First-principles data

| Formula | Functional | Remark | Result |
|---|---|---|---|
| crystalline HfTiC2 on amorphous Al2O3 | r²SCAN with HSE06 band edges | a learned potential made the glass; doubtful | p-type Schottky barrier height 3.717 eV |
| amorphous Nb0.6Ga0.4O2.1 on 4H-SiC | r²SCAN with hybrid band edges | a learned potential made the glass | valence band discontinuity (barrier for holes) 2.631 eV |